Q: What does r²SCAN give for SrZnSn5 [Cc]?
A: The calculated least direct gap is 0.68 eV.

Task: estimate the r²SCAN result for Mg3PbLi2O6 [C2/m, No. 12].
Answer: calculated least direct gap 2.78 eV and calculated band gap with spin-orbit coupling 2.64 eV

Task: estimate the HSE06 result for Tl3Ba2UTe6 [C2/m].
Answer: calculated least direct gap 0.96 eV

Task: estimate the HSE06 result for NaH3Se2O6 [P21/c, No. 14].
Answer: calculated least direct gap 5.78 eV and calculated band gap with spin-orbit coupling 5.73 eV
Experimentally, it has an optical gap of 4.95 eV (α, single crystal, 293 K, optical absorption edge).